DFT results

| Compound | Symmetry | Case | Functional | Remark | Result |
|---|---|---|---|---|---|
| CoIr5Ga4 | P4/mmm, tetragonal | - | r2SCAN with spin–orbit coupling | - | orbital moments (spins along c, Co) 0.030 μB; orbital moments (spins along a, Co) 0.067 μB |
| KGaH2 | Cmcm, orthorhombic | - | r2SCAN with spin–orbit coupling | - | undoped Seebeck coefficient with scattering by density of states (900 K) -736 μV/K |
| zinc orthotellurate | P2_1/c, monoclinic | - | DFT-HSE06 | - | computed least direct gap 3.22 eV; computed band gap with spin-orbit coupling 3.22 eV; computed least direct gap with spin-orbit coupling 3.22 eV |
| Cu6As4S9 | P1 | F on S's site, site 1a at 0.25 0.49 1.01, in the growth that favours it most | r2SCAN with HSE06 band edges | further charges may be stable | formation energy with Fermi level in mid gap 1.25 eV |
| Ba6Zn2Al | Immm | - | DFT-r2SCAN | - | states at the Fermi level per eV per atom of its element (Ba 5d) 0.76; states at the Fermi level per eV per atom of its element (Zn 3d) 0.005; states at the Fermi level per eV per atom of its element (Al 3p) 1.15 |
| RaIr2As2 | I4/mmm, tetragonal | - | DFT-r2SCAN | - | volume 22.3 Å³ per atom |
| Cd4ZnTe5 | R3m, rhombohedral | antisite tellurium on the cadmium sublattice (Te_Cd), Wyckoff 3a (0, 0, 0.2), at the chemical potential limit that most favors the defect | r2SCAN+rVV10 with HSE06 band edges | - | formation energy with Fermi level at valence band top (charge +2) 0.92 eV; formation energy with Fermi level at valence band top (charge +1) 1.06 eV; formation energy with Fermi level at valence band top (charge 0) 1.51 eV; formation energy with Fermi level at valence band top (charge -1) 2.58 eV; formation energy with Fermi level at valence band top (charge -2) 3.79 eV |
| Cu3POSe3 | Cm, monoclinic | (0 1 0)-oriented surface, terminated by CuPOSe over Cu, from the bulk band edges | DFT-HSE06 | - | surface electron affinity 4.40 eV |